When conduction electrons in ZnAl2Se2S2 (C2) is calculated with HSE06 with spin–orbit coupling, the Seebeck coefficient S at T = 300 K and doping concentration 1e+18 cm⁻³ is -339 μV/K, the Seebeck coefficient S at T = 300 K and doping concentration 1e+19 cm⁻³ is -158 μV/K and the Seebeck coefficient S at T = 300 K and doping concentration 1e+20 cm⁻³ is -55 μV/K.
When holes in NbO2 (C2/m) is calculated with r2SCAN with spin–orbit coupling (remark: The undoped crystal's own electrons and holes change the coefficient by 10 μV/K or more up to 10²¹ per cm³ at 300 K, up to 10²¹ at 600 K and up to 10²¹ at 900 K, and the second set's often at heavier doping and lower temperature too. Those values, of which some even have their sign reversed, hang on the overlap, and on giving electrons and holes the same relaxation time. r2SCAN can close a real gap. HSE06 gives these bands a gap of 0.33 eV), the Seebeck coefficient S at T = 300 K and doping concentration 1e+18 cm⁻³ is 1 μV/K, the Seebeck coefficient S at T = 300 K and doping concentration 1e+19 cm⁻³ is 4 μV/K, the Seebeck coefficient S at T = 300 K and doping concentration 1e+20 cm⁻³ is 36 μV/K and the Seebeck coefficient S at T = 300 K and doping concentration 1e+21 cm⁻³ is 104 μV/K.